formula & space group & case & theory & result \\
\hline
Re3Te4Cl & P-1 & - & r²SCAN+rVV10 & mean Bader basin volume (Re) 15.6 Å³; mean Bader basin volume (Te) 32.0 Å³; mean Bader basin volume (Cl) 28.3 Å³ \\
Ni₃Pt₅Fe₂ & C2/m, no. 12 & under uniaxial strain of -1% in the [010] direction & MACE-MPA-0 (machine-learned potential) & volume 14 Å³/atom \\